First-principles data

* Ta$_{3}$Zn$_{4}$ in I4/mmm, tetragonal: r2SCAN meta-GGA formation enthalpy -0.04 eV/atom
* amorphous tin-selenium (8 at.% Sn and 92 at.% Se): r2SCAN+rVV10 (remark: a learned potential made the glass) density 4.38 g/cm³